DFT results

Calculations on CdZrCu4 (F-43m) with DFT (PBEsol) yield a volume of the unit cell of 338.0 Å³ and a number of formula units Z of 4.
Calculations on FeHf2Si2 (P4/mbm) with DFT (r2SCAN) yield a unit-cell volume (Z = 2) of 153.6 Å³.
With DFT (r2SCAN), we obtain for Th3Ni3Sb4 (I-43d) a unit cell volume (40 atoms) of 889.2 Å³ and a volume per atom of 22.23 Å³.
With mBEEF, we obtain for Y2GeS (R-3m) a unit-cell volume (hexagonal axes) of 285.2 Å³ and a number of formula units Z of 3.
With r²SCAN+rVV10, we obtain for C2H3F2NO (P21/c) a volume of the conventional unit cell (Z = 4) of 320.0 Å³.
Calculations on CsAgBr2 (Cmcm) with optB86b-vdW yield a cell volume (Z = 4) of 531.2 Å³.
Calculations on MgZnPtO4 (Imma) with DFT (r2SCAN) yield a unit cell volume of 307.4 Å³ and a number of formula units Z of 4.
Calculations on K4P3 (Cmcm) with DFT (PBEsol) yield a conventional cell volume (Z = 4) of 821.4 Å³.
Calculations on Cr2Ru3Al (P-3m1) with DFT (r2SCAN) yield a volume of the conventional unit cell of 79.20 Å³, a number of formula units Z of 1 and a volume per atom of 13.20 Å³.
Calculations on MgCdHg3S5 (Imm2) with DFT (r2SCAN) yield a volume of the unit cell of 503.7 Å³, a number of formula units Z of 2 and a volume per atom of 25.18 Å³.
Calculations on LaPmBr5 (P21/m) with r²SCAN+rVV10 yield a volume of the conventional unit cell (14 atoms) of 432.5 Å³ and a volume per atom of 30.89 Å³.
With PET-OMat-S (machine-learned potential), we obtain for Ta5V (P4/mmm) a volume of the conventional unit cell of 105.1 Å³ and a number of formula units Z of 1.
Calculations on Hf2Zr4Ga3N3 (P1) with PET-OMAD-S (machine-learned potential) yield a unit cell volume of 187.0 Å³ and a number of formula units Z of 1.
With DFT (r2SCAN), we obtain for Ta2S3 (P-62m) a unit cell volume of 89.10 Å³ and a number of atoms in the cell of 5.
With DFT (PBE), we obtain for Mn6SnGe (P4/mmm) (remark: not the ground state) a unit-cell volume (8 atoms) of 106.0 Å³ and a volume per atom of 13.25 Å³.
Calculations on BeTe (P-3m1) with rev-vdW-DF2 yield a unit-cell volume of 94.04 Å³, a number of atoms in the cell of 4 and a volume per atom of 23.51 Å³.
With DFT (r2SCAN), we obtain for Pb3Sn2S5 (C2/m) a unit cell volume of 516.2 Å³ and a number of formula units Z of 2.
Calculations on TiSiTe (I4/mmm) with r²SCAN+rVV10 yield a cell volume V (Z = 4) of 246.8 Å³.
Calculations on NaRuO3 (R-3c) with DFT (PBEsol) yield a volume of the conventional unit cell (hexagonal axes) of 319.8 Å³ and a number of atoms in the cell of 30.
With DFT (r2SCAN), we obtain for BaSr5N3H3 (P31m) a unit cell volume of 241.9 Å³ and a number of formula units Z of 1.
With WC, we obtain for ScAg2 (I4/mmm) a unit cell volume of 108.4 Å³, a number of formula units Z of 2 and a volume per atom of 18.06 Å³.
Calculations on SiSSe (I-4m2) with r²SCAN+D3(BJ) yield a unit cell volume of 550.6 Å³ and a number of formula units Z of 8.
With DFT (r2SCAN), we obtain for AuPt2 (C2/m) a unit cell volume (Z = 4) of 193.2 Å³ and a volume per atom of 16.10 Å³.
With DFT (r2SCAN), we obtain for L10-ordered MnIr a cell volume of 27.12 Å³ and a number of formula units Z of 1.